{"formula": "Sc10Ge3As3", "sg": "P-62m", "xc": "r2SCAN", "quadrupole coupling size (As) [MHz]": 46.2, "highest NQR line (As) [MHz]": 23.2}
{"formula": "La3Ga4Ge", "sg": "I4/mcm", "xc": "r2SCAN", "quadrupole coupling size (Ge) [MHz]": 9.83, "highest NQR line (Ge) [MHz]": 1.64}
{"formula": "Cs2CoFeS4", "sg": "Fddd", "xc": "r2SCAN+rVV10", "quadrupole coupling size (S) [MHz]": 7.85, "highest NQR line (S) [MHz]": 4.00}
{"formula": "Ba4As2BrCl", "sg": "P2/m", "xc": "r2SCAN+rVV10", "quadrupole coupling size (Cl) [MHz]": 2.60, "highest NQR line (Cl) [MHz]": 1.30}
{"formula": "RbSr2AtO6", "sg": "R-3", "xc": "r2SCAN", "quadrupole coupling size (Sr) [MHz]": 46.3, "highest NQR line (Sr) [MHz]": 7.72, "field gradient Vzz (At) [×10²¹ V/m²]": -2.70, "field gradient's asymmetry (At)": 0.00, "field gradient Vzz (O) [×10²¹ V/m²]": 14.0, "field gradient's asymmetry (O)": 0.12}
{"formula": "RbAlF4", "sg": "P4/mbm", "xc": "r2SCAN", "quadrupole coupling size (Al) [MHz]": 9.29, "highest NQR line (Al) [MHz]": 2.79}
{"formula": "BaZnIn3", "sg": "I4mm", "xc": "r2SCAN", "quadrupole coupling size (Zn) [MHz]": 3.50, "highest NQR line (Zn) [MHz]": 1.05}
{"formula": "Sc6SbAs3S2", "sg": "C2/m", "xc": "r2SCAN", "quadrupole coupling size (S) [MHz]": 1.05, "highest NQR line (S) [MHz]": 0.588}
{"formula": "BaVO3Cl", "sg": "Pnma", "xc": "r2SCAN", "quadrupole coupling size (V) [MHz]": 2.24, "highest NQR line (V) [MHz]": 0.432, "field gradient Vzz (Cl) [×10²¹ V/m²]": -1.24, "field gradient's asymmetry (Cl)": 0.66, "quadrupole coupling size (Cl) [MHz]": 2.45, "highest NQR line (Cl) [MHz]": 1.31}
{"formula": "Sc5Mg2Ni2Au", "sg": "P4/mbm", "xc": "r2SCAN", "quadrupole coupling size (Ni) [MHz]": 21.1, "highest NQR line (Ni) [MHz]": 12.0}
{"formula": "C13H15ClINO2", "sg": "P-1", "xc": "r2SCAN+rVV10", "quadrupole coupling size (I) [MHz]": 1800, "highest NQR line (I) [MHz]": 539, "field gradient Vzz (Cl) [×10²¹ V/m²]": -3.15, "field gradient's asymmetry (Cl)": 0.64, "quadrupole coupling size (Cl) [MHz]": 6.23, "highest NQR line (Cl) [MHz]": 3.32}
{"formula": "BaPdSn6", "sg": "P4/mmm", "xc": "r2SCAN", "quadrupole coupling size (Pd) [MHz]": 10.4, "highest NQR line (Pd) [MHz]": 3.11}
{"formula": "ordered Ba0.5Ca0.5Zn", "sg": "P4/mmm", "xc": "r2SCAN", "quadrupole coupling size (Ca) [MHz]": 2.12, "highest NQR line (Ca) [MHz]": 0.455, "field gradient Vzz (Zn) [×10²¹ V/m²]": -1.52, "field gradient's asymmetry (Zn)": 0.01, "quadrupole coupling size (Zn) [MHz]": 4.48, "highest NQR line (Zn) [MHz]": 1.34}
{"formula": "Ca2AlGe", "sg": "Amm2", "xc": "r2SCAN", "quadrupole coupling size (Ge) [MHz]": 6.24, "highest NQR line (Ge) [MHz]": 0.980}
{"formula": "PdTiTe2", "sg": "P21/c", "xc": "r2SCAN+rVV10", "quadrupole coupling size (Ti) [MHz]": 20.2, "highest NQR line (Ti) [MHz]": 3.95}
{"formula": "Cs2MnRhH6", "sg": "P-3m1", "xc": "r2SCAN", "quadrupole coupling size (Mn) [MHz]": 82.8, "highest NQR line (Mn) [MHz]": 24.8, "field gradient Vzz (Rh) [×10²¹ V/m²]": 0.39, "field gradient's asymmetry (Rh)": 0.47, "field gradient Vzz (H) [×10²¹ V/m²]": 0.62, "field gradient's asymmetry (H)": 0.62}